DFT results

When YMnAlS$_{4}$ (Imma, orthorhombic) is calculated with r2SCAN, the bulk over shear modulus is 2.29, the longitudinal sound speed is 6.16 km/s, the transverse sound speed is 3.24 km/s, the mean sound speed is 3.62 km/s, the Debye temperature is 388 K and the minimum lattice thermal conductivity is 0.91 W/(m K).

When interstitial oxygen at the C54 TiSi$_{2}$(311)/Si(111) interface (areal density 1.3 × 10¹⁴ cm⁻²) is calculated with HSE06 (remark: an idealized interface; the same calculation in r2SCAN failed its lab check), the shift of the electron barrier (doped less clean) is -0.09 eV.

We ran r2SCAN on Rb$_{3}$KAu$_{2}$Sb$_{2}$ (Pm, monoclinic) and found that its lattice constant a is 6.534 Å, its lattice constant b is 6.857 Å and its lattice constant c is 6.951 Å.

When GaAlP$_{2}$ (P3m1, trigonal) ((0001)-plane biaxial strain: +2%) is calculated with PBEsol, the volume is 20.9 Å³ per atom.